First-principles data

[PET-OMat-S (machine-learned potential)] Mo3Ag in Pm-3n, #223: cell volume (8 atoms) = 128.2 Å³, volume per atom = 16.02 Å³